Task: estimate the r2SCAN+rVV10 result for BaCa₂S₄Sr in Imma.
Answer: shear modulus 35.4 GPa, Young's modulus 87.5 GPa, Poisson ratio 0.24, density 3.42 g/cm³, hydrostatic bulk modulus 55.7 GPa and universal anisotropy index 0.51

Q: What does DFT-HSE06 give for As₄GeSe₇ in P-3m1?
A: The least vertical distance from the electrons' band to the next, near its edge, in HSE06, up to 5 eV is 0.21 eV and the mean electron mass within the layers in HSE06 is 0.157 mₑ.

Q: What does r2SCAN with HSE06 band edges give for P substituting for Si in O₁₀Si₃SrY₂ in P-1 (Wyckoff 2i, at 0.38 0.76 0.63 in direct coordinates) (remark: further charges may be stable)?
A: The transition level above valence band (+1/-1) is 5.24 eV and the transition level below conduction band (+1/-1) is 1.58 eV.

Task: estimate the DFT-r2SCAN result for AgMg₄Rh₃ in I4/mmm.
Answer: permittivity at 633 nm (ε1) -8.8 and permittivity at 633 nm (ε2) 16